Calculated properties

Y$_3$AlSe$_2$ (#71) by r2SCAN+rVV10 -> plasma frequency 2.79 eV, rms Fermi velocity 6.10 ×10⁵ m/s, resistivity times mean free path 39.0 ×10⁻¹⁶ Ω m², lowest plasma frequency 2.53 eV, highest plasma frequency 2.97 eV, resistivity times mean free path along best axis 33.4 ×10⁻¹⁶ Ω m²
BaLaCuTe$_2$S (#63) by r2SCAN+rVV10 -> quadrupole coupling size (La) 26.9 MHz, highest NQR line (La) 5.77 MHz, field gradient Vzz (Cu) 0.88 ×10²¹ V/m², field gradient's asymmetry (Cu) 0.79, quadrupole coupling size (Cu) 4.69 MHz, highest NQR line (Cu) 2.58 MHz
Sc$_8$O$_3$N$_5$ (#166) by DFT-r2SCAN -> bulk modulus 205 GPa
EuAuAs(10$\bar{1}$0) slab (#194), top layer AuAs, then 2 Eu by DFT-r2SCAN -> tensile surface stress averaged over directions 1.3 N/m
C$_2$H$_4$Cl$_2$Pt (#2) by DFT-HSE06 -> electronic permittivity 3.26, refractive index 1.80, birefringence 0.278, reflectance below the gap 0.082, electronic polarisability 12.3 Å³ per formula unit
Mo$_6$IrSi(100) slab (#200) by DFT-PBEsol -> surface energy 2.98 J/m²
chalcopyrite AgGaS$_2$, +1.5% uniaxial strain along [001] by PET-MAD-S 1.6 (machine-learned potential) -> lowest optical phonon at the zone centre (negative if imaginary) 40.18 cm⁻¹
Cu$_6$In (#176) by DFT-r2SCAN -> energy of formation 0.02 eV per atom
β-Ga$_2$O$_3$, vacancy-mediated S diffusion on the O sublattice, neutral charge state by DFT-r2SCAN -> migration barrier (along [0 1 0]) 3.37 eV, top of the highest hop in which the guest moves 3.24 eV, upper bound on the migration barrier (within the (0 0 1) plane) 4.10 eV, upper bound on the migration barrier (in all three dimensions) 4.19 eV
interface between Pd(111) and B-ended ScB$_2$(0001) (aluminium diboride type) by r2SCAN+rVV10 -> spacing 1.88 Å
Y$_3$CuAu$_3$ (#44) by DFT-r2SCAN -> states at the Fermi level 0.61 per eV per atom
NiRhPt (#8) by DFT-r2SCAN (remark: metallic, and in good metals electrons carry most of the heat) -> bulk over shear modulus 2.19, longitudinal sound speed 5.09 km/s, transverse sound speed 2.71 km/s, mean sound speed 3.03 km/s, Debye temperature 379 K, minimum lattice thermal conductivity 1.0 W/(m K)
Gd7Pd3 (P63mc) by DFT-r2SCAN -> absorption of a small sphere in water (400 to 700 nm) 22 μm²/μm³, absorption of a small sphere in water (700 to 1350 nm) 5.6 μm²/μm³
Rb$_2$RhSe$_2$ (#71) by r2SCAN+rVV10 -> electron mass (along a) 1.1 m_e, electron mass (along b) 4.6 m_e, electron mass (along c) 5.7 m_e
AuHg$_2$InS$_4$ (#31) by DFT-r2SCAN -> energy of formation -0.34 eV per atom
Cd2Sn2AsP3 (C2), In on Cd's site, in the growth that favours it most by r2SCAN+rVV10 with HSE06 band edges -> formation energy with Fermi level in mid gap -0.06 eV
HfTi$_3$ (#59) by DFT-r2SCAN -> mean Bader charge (Hf) -0.70 e, mean Bader charge (Ti) 0.23 e
InGaAsP (#160) by r2SCAN+rVV10 -> energy above competing phases 43 meV/atom, cohesive energy 3.47 eV/atom
B2 NiAl by DFT (LDA) -> density of states within about 0.4 eV of the Fermi level 0.415 states/eV per atom
La4Sb2Te (I-42d) by r2SCAN+rVV10 -> volume 32.0 Å³ per atom
Ca2MnTaO6 (P-1) by r2SCAN+U -> energy of formation -3.09 eV per atom
ThPa4O10 (R-3m) by DFT-r2SCAN -> states at Fermi level with spin-orbit coupling 0.67 per eV per atom
Sc$_5$AsS$_5$ (#12) by DFT-r2SCAN -> resistivity at 300 K 26.0 μΩ cm
CdS$_{1-x}$Se$_x$ (x = 0.6875)/GaSb on a (110) GaSb substrate by HSE06+SOC (remark: this method failed a lab check: barrier for electrons) -> electron barrier from the first layer into the second 0.692 eV
rocksalt TaC by PET-OMat-S (machine-learned potential) (remark: without LO-TO splitting) -> top optical phonon 518 cm⁻¹
Pt$_4$BeGe$_2$Si(10$\bar{1}$) slab (#4) by DFT-PBEsol -> surface energy 1.23 J/m²
BaBiCuS3 (Cmcm) by DFT-r2SCAN -> volume 24.1 Å³ per atom
Ba$_2$CaTeO$_6$, (110)-oriented slab, about 12 Å thick, with S for the outermost O by DFT-HSE06 -> ionization potential 5.33 eV
C15H12N2O2 (P21) by r2SCAN+rVV10 shifted to the HSE06 gap -> refractive index at 589 nm (nearly perpendicular to the bc plane) 1.61, refractive index at 589 nm (at 10° from c) 2.02, refractive index at 589 nm (along b) 2.18
pyrochlore Gd$_2$Ru$_2$O$_7$ by DFT-r2SCAN -> mean phonon frequency 340 cm-1, Debye temperature of the mean phonon frequency 653 K, widest phonon gap 0 cm-1, zero point energy 63.3 meV/atom, isochoric specific heat at 298 K 0.341 J/(g K)
CrSn(PO4)2 (P21/m), at 600 K by r2SCAN+U -> lattice thermal conductivity 2.3 W/(m K), isotopically pure lattice thermal conductivity 2.3 W/(m K), lattice thermal conductivity in 100 nm grains 1.9 W/(m K), lattice thermal diffusivity 0.80 mm²/s, isochoric heat capacity 2.91 MJ/(m³ K), heat capacity weighted anharmonic linewidth percent of frequency 4.1
MgFeInO$_4$ (#74), at 600 K by r2SCAN+U -> frequency below which heat is carried (50%) 66 cm-1, frequency below which heat is carried (90%) 188 cm-1